DFT results

## C2/m CuAl(10-1) on P6/mmm YCu5(10-10)
r2SCAN+rVV10 results
work of separation: 3.25 J/m²
shortest distance across: 2.34 Å
contact potential: 0.03 eV

## Pnma distrontium germanide (001)/Pnma lanthanum borate (100) junction
r2SCAN+rVV10 results
work of separation: 1.44 J/m²
shortest distance across: 2.43 Å
interface dipole: -0.05 eV

## P-6m2 molybdenum monocarbide (11-20)/Pm-3n tungsten(110) junction
r2SCAN+rVV10 results
work of separation: 5.49 J/m²
shortest distance across: 1.98 Å
contact potential: 0.208 eV

## Fm-3m copper(100)/Pm-3m barium stannate (100) junction
r2SCAN+rVV10 results
remark: this method failed a lab check: work of separation
work of separation: 1.86 J/m²

## P6322 Ni3N(0001) on Im-3m W(111)
r2SCAN+rVV10 results
work of separation: 4.93 J/m²
shortest distance across: 2.30 Å
contact potential: 1.15 eV

## Pmmn TaNi3(010)/F-43m Li2AgSb(110) junction
r2SCAN+rVV10 results
remark: this method failed a lab check: work of separation
work of separation: 2.53 J/m²

## P6/mmm aluminum diboride (0001)/Cmcm Zr3AlN(010) junction
r2SCAN+rVV10 results
work of separation: 4.62 J/m²
shortest distance across: 2.25 Å
contact potential: 2.04 eV

## niobium(110) bonded to orthorhombic perovskite-type yttrium orthoaluminate (001)
r2SCAN+rVV10 results
remark: this method failed a lab check: a work of adhesion's change between two substrates
work of separation: 2.05 J/m²
work of adhesion (at most twice the metal's surface energy): 2.05 J/m²
contact angle: 99.9 degrees

## Pnma palladium monosilicide (101)/R-3m KErS2(0001) junction
r2SCAN+rVV10 results
remark: this method failed a lab check: work of separation
work of separation: 0.398 J/m²

## R-3m GST124(0001)/C2/c tantalum pentoxide (100) junction
r2SCAN+rVV10 results
work of separation: 0.29 J/m²
shortest distance across: 3.12 Å
interface dipole: -0.08 eV

## Pm-3n tungsten(100)/Cmc21 tungsten diphosphide (010) junction
r2SCAN+rVV10 results
work of separation: 3.70 J/m²
shortest distance across: 2.33 Å
contact potential: -0.68 eV

## P6/mmm tantalum diboride (10-11)/Fm-3m calcium fluoride (110) junction
r2SCAN+rVV10 results
remark: this method failed a lab check: work of separation
work of separation: 0.704 J/m²

## C2/m Hf2Te(001)/P63/mmc titanium(0001) junction, lattice match 2
r2SCAN+rVV10 results
work of separation: 2.46 J/m²
shortest distance across: 2.77 Å
contact potential: -1.28 eV

## P6/mmm LaGa2(0001)/P6/mmm SrPd5(10-10) junction
r2SCAN+rVV10 results
work of separation: 3.84 J/m²
shortest distance across: 2.63 Å
contact potential: -1.90 eV

## P4/mmm TaRu(101)/Pnma barium disilicate (100) junction
r2SCAN+rVV10 results
remark: this method failed a lab check: work of separation
work of separation: 1.07 J/m²

## Im-3m niobium(110)/Im-3 iridium triphosphide (110) junction
r2SCAN+rVV10 results
remark: this method failed a lab check: work of separation
work of separation: 3.79 J/m²

## Cmcm niobium monoboride (010)/P-4m2 InGaAs2(112) [zincblende (110)] junction
r2SCAN+rVV10 results
remark: this method failed a lab check: work of separation
work of separation: 2.93 J/m²

## P-6m2 tungsten carbide (10-10)/Pnma SRO(010) junction
r2SCAN+rVV10 results
work of separation: 2.65 J/m²
shortest distance across: 1.99 Å
contact potential: 0.87 eV

## Fd-3m LaPt2(110)/P-62m calcium monophosphide (10-10) junction
r2SCAN+rVV10 results
remark: this method failed a lab check: work of separation
work of separation: 2.61 J/m²

## Fm-3m zirconia(111)/P63/mmc boron nitride (0001) junction
r2SCAN+rVV10 results
work of separation: 0.452 J/m²
shortest distance across: 1.51 Å
interface dipole: -0.422 eV

## Im-3m lithium(100)/P4/mmm NbRu(101) junction
r2SCAN+rVV10 results
work of separation: 2.15 J/m²
shortest distance across: 2.66 Å
contact potential: -1.41 eV

## Pnma neodymium gallate (100)/I-42d copper gallium sulfide (110) junction
r2SCAN+rVV10 results
work of separation: 1.32 J/m²
shortest distance across: 1.90 Å
interface dipole: -1.39 eV

## Fm-3m silver(100)/Ima2 barium indate (100) junction
r2SCAN+rVV10 results
remark: this method failed a lab check: work of separation
work of separation: 0.985 J/m²

## F-43m zinc selenide (110)/I-42d silver aluminum telluride (101) junction
r2SCAN+rVV10 results
work of separation: 0.217 J/m²
shortest distance across: 2.48 Å
interface dipole: -0.0196 eV